1. Cu2Cd3Br8 (space group C2/m): r2SCAN+rVV10 hole DOS effective mass 4.4 m_e, effective DOS N$_{v}$ (T = 300 K) 2.4e+20 cm⁻³, E(VB) − E(VB−1) 0.03 eV
2. InSnO3 (space group P-31m): r2SCAN+D3(BJ) (remark: without LO-TO splitting) ω$_{max}$(Γ) 719 1/cm